Calculated properties

alpha-CuAlCl4; r2SCAN+D4; volume of the unit cell: 285.1 Å³; number of atoms in the cell: 12; volume per atom: 23.76 Å³
MgNi3B2 (P6_422); DFT (r2SCAN); volume of the unit cell: 176.6 Å³; number of formula units Z: 3; volume per atom: 9.810 Å³
HfTaIr4Zn2 (P4/mmm); PET-OMat-S (machine-learned potential); volume of the unit cell: 123.8 Å³; number of formula units Z: 1; volume per atom: 15.47 Å³
Ta2NbC3 (I4/mmm); SevenNet-0 (machine-learned potential); volume of the unit cell: 135.8 Å³; number of formula units Z: 2
Cs2SrFe12O20 (Fm-3); r2SCAN+U; volume of the unit cell: 2185 Å³; number of formula units Z: 4; volume per atom: 15.61 Å³
Al2CO (R-3m); PET-OMat-S (machine-learned potential); volume of the unit cell (hexagonal axes): 243.6 Å³; number of formula units Z: 6; volume per atom: 10.15 Å³
CrCl2 (Pnnm); r2SCAN-L; volume of the unit cell (Z = 2): 140.1 Å³; volume per atom: 23.35 Å³
YC (P-6m2); SevenNet-l3i5 (machine-learned potential); volume of the unit cell: 30.47 Å³; number of atoms in the cell: 2; volume per atom: 15.23 Å³
ordered AlP0.5As0.25Sb0.25 (Pm); PET-OMat-S+D3(BJ) (machine-learned potential); volume of the unit cell (8 atoms): 183.3 Å³
Y3Pd4Si4 (Immm); DFT (r2SCAN); volume of the unit cell (Z = 2): 391.8 Å³
KCN (Pmmn); MACE-MPA-0 (machine-learned potential) (remark: doubtful: it relaxed to a cell whose proportions differ from the given one's by over 8%); volume of the unit cell (6 atoms): 138.3 Å³; volume per atom: 23.04 Å³
Hg3Mn3Se4Te2 (P3m1); DFT (PBEsol) (remark: not the ground state); volume of the unit cell (Z = 1): 341.6 Å³; volume per atom: 28.47 Å³
LuB12 (Fm-3m); DFT (PBE); volume of the unit cell (52 atoms): 413.9 Å³
PbYMn2O6 (Pmc21); DFT (r2SCAN); volume of the unit cell (20 atoms): 225.2 Å³; volume per atom: 11.26 Å³
Mg2SeTe (P-4m2); DFT (r2SCAN); volume of the unit cell: 119.0 Å³; number of formula units Z: 1; volume per atom: 29.76 Å³
Ta3Nb3Pt2 (R32); MACE-MPA-0 (machine-learned potential); volume of the unit cell (hexagonal axes, 24 atoms): 415.0 Å³
TiCrSb2 (P-3m1); DFT (PBEsol); volume of the unit cell (4 atoms): 81.00 Å³; volume per atom: 20.25 Å³
Al2BN3 (P6_3mc); PET-OMat-S (machine-learned potential); volume of the unit cell: 109.8 Å³; number of formula units Z: 2
S (P3121); DFT-LDA (remark: doubtful: it relaxed to a cell whose proportions differ from the given one's by over 8%); volume of the unit cell (3 atoms): 62.23 Å³; volume per atom: 20.74 Å³
Zr6FeSn2 (P-62m); DFT (r2SCAN); volume of the unit cell: 194.2 Å³; number of formula units Z: 1; volume per atom: 21.58 Å³
Y2Zn7Al (P-4m2); DFT (r2SCAN); volume of the unit cell: 178.1 Å³; number of formula units Z: 1
Mo5Cr (C2/m); DFT (PBEsol); volume of the unit cell: 176.6 Å³; number of atoms in the cell: 12
LaNi2In (R-3m); DFT (PBEsol); volume of the unit cell (hexagonal axes, 12 atoms): 232.7 Å³
Nb2Fe3Co (R-3m); DFT (r2SCAN); volume of the unit cell (hexagonal axes): 244.8 Å³; number of atoms in the cell: 18
LaNbO4 (Pmn2_1); MACE-MPA-0 (machine-learned potential); volume of the unit cell: 195.3 Å³; number of formula units Z: 2; volume per atom: 16.27 Å³
LaCd2Ge2 (P-3m1); MACE-MPA-0 (machine-learned potential); volume of the unit cell (Z = 1): 128.1 Å³
EuIr4B4 (P4_2/n); DFT (r2SCAN); volume of the unit cell (Z = 2): 232.0 Å³
NbON (P4/nmm); r2SCAN+rVV10; volume of the unit cell: 70.44 Å³; number of formula units Z: 2; volume per atom: 11.74 Å³
MgAl2O4 spinel (Fd-3m); DFT (PBE); volume of the unit cell: 551.1 Å³; number of formula units Z: 8; volume per atom: 9.841 Å³
Cu3MoAs2 (P-4m2); hybrid DFT (HSE06); volume of the unit cell (6 atoms): 88.56 Å³
Rb2TlTb3S6 (C2/m); MACE-MPA-0+D3(BJ) (machine-learned potential); volume of the unit cell: 636.1 Å³; number of formula units Z: 2
Mn5OsN2 (Cmmm); DFT (r2SCAN); volume of the unit cell (16 atoms): 189.6 Å³